* ScMgYO4 (Pnma): r2SCAN total magnetic moment per formula unit 0.00 μB
* GaCd2CuS4 (I-42m): HSE06 magnetic moment 0.00 μB per formula unit
* Al2Mg2Se3S2 (P-3m1): r2SCAN total spin moment per formula unit 0.00 μB
* HfMgY2Te6 (P-31m): r2SCAN+rVV10 total magnetic moment 0.00 μB/formula unit